First-principles data

crystal	space group	system	method	result
Sc4Au2O	#139	-	DFT (r2SCAN)	shear elastic modulus 23.0 GPa; elastic modulus 64.5 GPa; negative ratio of transverse to axial strain 0.40; crystal density 7.56 g/cm3; bulk modulus under hydrostatic loading 110 GPa; A_U 3.3
Y2Co3Ni	R-3m	(0001) surface, ending in Ni over Y	DFT (r2SCAN)	work function Φ 3.4 eV